DFT results

Task: estimate the MACE-MPA-0 (machine-learned potential) result for Sr2Cr3As2O2 (I-4m2).
Answer: volume of the unit cell (Z = 2) 315.0 Å³